* SnAuIn (F-43m): PBEsol electronic DOS in a window of about ±0.2 eV centered on the Fermi energy 0.346 states/eV per atom, Fermi-surface average of vF 10.66 10⁵ m/s, polycrystalline shear modulus in the Voigt-Reuss-Hill approximation 16.95 GPa, Hill Young's modulus EH 47.30 GPa, C11 99.81 GPa, C12 62.98 GPa
* YSc2O4 (Cmcm): r²SCAN fraction of incident sunlight absorbed by an opaque specimen 63 %, daylight transmittance of a 10 nm film 88 %, width of the energy range where the principal components of Re ε differ in sign 0.61 eV, absorptive part ε2 of the interband dielectric function averaged from 800 to 2500 nm 8.1
* SnGe2Se6 (C2/c): r2SCAN+rVV10 shifted to the HSE06 gap refractive index n for 589 nm light polarised at 4° to the c axis 3.12, index of refraction for b-polarized light (589 nm) 3.22, RI at 589 nm (almost normal to the bc plane) 3.30
* C19H13N3 (P-1): r2SCAN+rVV10 mean Bader charge on nitrogen atoms -0.51 e